Calculated properties

Crystal, Symmetry, Method, Stiffness matrix element C45 [GPa], Stiffness matrix element C46 [GPa], Stiffness matrix element C56 [GPa]
C17H17FO2, P-1, r²SCAN+rVV10, -0.7, 0.3, -0.6